## Pnma PdGe (101) on a Fm-3m Cu (100) substrate, coincidence cell 2
r2SCAN+rVV10 results
work of separation: 2.75 J/m²
shortest distance across: 2.39 Å
contact potential: 0.123 eV